Calculated properties

Boltzmann equation in the hybrid HSE06 run on Sc7In3N2 (I4/mmm), temperature: 300 finished: HSE06 average phonon linewidth-to-frequency ratio at 300 K = 0.7 %, proportion of lattice thermal conductivity due to interband phonon tunnelling at 300 K (Boltzmann transport, HSE06) = 1.52 %